Simulation summary

| Formula | Space group | Case | Theory | Remark | Result |
|---|---|---|---|---|---|
| monoclinic Ca2MnInO5 | P2_1 | - | r2SCAN+U | - | mean Ca Bader volume 11.8 Å³; mean Mn Bader volume 8.8 Å³; mean In Bader volume 11.6 Å³; mean O Bader volume 13.8 Å³ |
| hexagonal cadmium(II) telluride | P6_422 | - | r2SCAN with spin–orbit coupling | The undoped crystal's own electrons and holes change the coefficient by 10 μV/K or more up to 10¹⁹ per cm³ at 900 K, and the second set's often at heavier doping and lower temperature too. Those values hang on the gap, and on giving electrons and holes the same relaxation time. r2SCAN usually makes a gap too narrow. HSE06 gives these bands a gap of 0.81 eV | S_undoped(300 K) -636 μV K⁻¹; S_undoped(600 K) -303 μV K⁻¹; S_undoped(900 K) -205 μV K⁻¹ |
| monoclinic AmSiF7 | P2_1 | - | r2SCAN | - | principal EFG component Vzz at the Si site -0.148 ×10²¹ V/m²; quadrupole asymmetry parameter for silicon 0.72 |
| Ag2CrF7 | C2/c | - | HSE06 | - | theoretical Eg 0.7 eV |
| Hf2SnN | R-3m | - | PBEsol | - | DOS within ~0.2 eV of EF 0.479 states/eV per atom; average vF 5.994 10⁵ m/s; Hill shear modulus 47.64 GPa; E_Hill 129.6 GPa; single-crystal elastic constant C11 250.3 GPa; single-crystal elastic constant C12 107.2 GPa |
| CsMnTe2 | C2/m | - | r2SCAN+rVV10 | - | convex hull distance ΔE_hull 51 meV atom⁻¹; cohesive energy per atom 3.17 eV per atom; crystal density 5.35 g cm⁻³; energy of formation including the spin-orbit interaction -0.855 eV per atom |
| Ta2C | R-3m | on the lattice of Zr2C | r2SCAN+D3(BJ)+SOC | doubtful: the gap is so narrow that the bands may be crossed or inverted | theoretical Eg^dir 0.335 eV |
| rhombohedral IrCo3Ni | R3m | - | r2SCAN | - | ΔEf 0.0 eV per atom |
| orthorhombic BiReO4 | Cmcm | (021)-oriented surface | r2SCAN | - | γ_surf 1.0 J/m^2 |
| HfTiO4 | Cmmm | (110) surface, ending in O over Ti and, on the other side, ending in O over Hf | r2SCAN | - | mean E_surf 1.24 J/m^2; mean tensile surface stress averaged over in-plane directions 0.4 N/m |
| orthorhombic Zn3Se2Te | Imm2 | +3% (001) biaxial strain, out-of-plane dimension fixed | r2SCAN | - | total (electronic + ionic) dielectric constant 11 |
| tetragonal LaIn(AsO4)2 | I-4 | - | r2SCAN | - | in-plane (ab) electron effective mass 0.34 m₀; electron effective mass me* along the c direction 0.37 m₀ |
| cubic LiInRh4O8 | F-43m | T = 600 K | r2SCAN | - | 50% thermal conductivity accumulation frequency at 100 nm grain size 89 cm-1; 90% thermal conductivity accumulation frequency at 100 nm grain size 239 cm-1 |
| GdY15O24 | C2 | at 300 K | r2SCAN | - | size of cubic forces relative to harmonic forces in per cent for classical thermal motion 14; percentage of the inverse lifetime of heat-carrying phonons due to four-phonon collisions 2; percentage contribution of tunneling to thermal conductivity 6 |
| FeAl2O4 | Fd-3m | - | Meep, on r2SCAN with the gap of HSE06 | - | extinction ratio of the wire-grid polariser at a wavelength of 365 nm 0.0 dB; wire-grid transmission for the passed polarisation at 365 nm 96 % |
| AgCuF3 | C2/m | - | r2SCAN | - | shear modulus 14.1 GPa; Young's modulus of elasticity 39.1 GPa; Poisson's ratio σ 0.38; crystal density 5.90 g cm⁻³; bulk modulus under hydrostatic loading 26.9 GPa; A^U 11 |
| monoclinic Sr3Mg2Sb4 | C2/m | - | r2SCAN+rVV10 | - | ΔEf -1.0 eV per atom |
| Ta2RuPt6 | C2/m | - | r2SCAN | - | ρ × λ (worst axis) 17.3 ×10⁻¹⁶ Ω m² |
| amorphous Hf82La18 oxide | - | - | r2SCAN+rVV10 | a learned potential made the glass | harmonic cV at 500 K 0.324 J g⁻¹ K⁻¹; harmonic cV at 600 K 0.334 J g⁻¹ K⁻¹ |
| rhombohedral hafnium(IV) sulfide | R-3m | Nb atom occupying a Hf lattice site (Nb_Hf) | r2SCAN+rVV10 with HSE06 band edges | - | 0–0 transition energy for hole capture starting from charge state 0 0.95 eV; lattice relaxation energy for hole capture by the 0 charge state 0.31 eV; mean energy of the phonons coupled to hole capture by a centre of charge 0 31 meV; S (Huang–Rhys, lower bound) for h⁺ capture at q = 0 9.9; classical hole capture barrier from the configuration coordinate diagram (initial charge 0) 0.34 eV; emission peak energy for radiative hole capture in charge state 0 0.64 eV |
| orthorhombic Cd3Zn2TeSe4 | Imm2 | (010)-oriented surface, Se-terminated, with Zn beneath | r2SCAN+rVV10 | - | directionally averaged tensile surface stress 0.1 N/m |
| orthorhombic LiEuPSe4 | Ama2 | - | r2SCAN | - | Eu spin moment 6.85 Bohr magnetons |
| P63/mmc NiSb(10-10) on P-43m Cu3NbSe4(100) | - | - | r2SCAN+rVV10 with HSE06 band edges | this method failed a lab check: a barrier's change between two metals on one substrate | n-type SBH 1.27 eV; p-type SBH 0.883 eV |
| a-(SiO2)0.66(ZnO)0.23(CaO)0.11 | - | - | r2SCAN+rVV10 | a learned potential made the glass | mass per unit volume 2.917 g cm⁻³; Young's modulus of elasticity 69.244 GPa; mean number of nearest neighbours around a cation 4.212; bond length (mean) 1.822 Å; formation energy -2.757 eV per atom |
| monoclinic Pb2HgO2Cl2 | C2/m | - | r2SCAN+rVV10 shifted to the HSE06 gap | - | RI (λ = 589 nm, ⊥ ab plane) 2.28; index of refraction along b at a wavelength of 589 nm 2.31; refractive index n along [100] at λ = 589 nm 2.33 |
| tetragonal Ba4Ti3O10 | I4/mmm | - | r2SCAN | - | crystal density 6.03 g cm⁻³ |
| triclinic Ba4Si2Se3S5 | P1 | - | rev-vdW-DF2 | doubtful | harmonic mean of the directional hole effective masses 0.552 m₀ |
| tetragonal Ni2RhCu | P4/mmm | - | r2SCAN | - | volume per atom 12 Å^3/atom |
| monoclinic Ba2Ag2Zn3 | C2/m | - | r2SCAN | - | ΔEf -0.2 eV per atom |
| Mg8Mn3O11 | R-3m | - | r2SCAN+U shifted to the HSE06 gap | - | long-wavelength refractive index 1.80; high-frequency dielectric constant 3.24; optical constant n at 589 nm 1.82; birefringence in the long-wavelength limit 0.010; refractive-index anisotropy at 589 nm 0.012; Abbe number 46 |
| orthorhombic zinc silicon nitride | Pna2_1 | temperature: 300 | r2SCAN | - | lattice thermal conductivity along the most conductive direction at 300 K (BTE, r2SCAN) 59.75 W/m-K; mean κ_lat at 300 K with no phonon–isotope scattering (r2SCAN phonon BTE) 57.41 W/m-K; four-phonon scattering rate of heat-carrying phonons normalized to their total rate at 300 K (Boltzmann equation, r2SCAN functional) 3.8 %; κ-weighted median phonon MFP (r2SCAN, BTE, 300 K) 755.1 nm; κ_lat along the a axis at 300 K from the phonon Boltzmann equation in r2SCAN 51.23 W/m-K; lattice thermal conductivity along the b axis at 300 K (BTE, r2SCAN) 55.53 W/m-K |
| monoclinic NbSeBr2 | C2 | - | HSE06+D3 | - | crystal density 4.917 g cm⁻³; mean nearest-neighbour (NN) spacing 2.440 Å; unit-cell parameter a 12.77 Å; length of lattice vector b 5.236 Å; c lattice constant 7.001 Å; lattice angle β of the conventional cell 106.8 deg |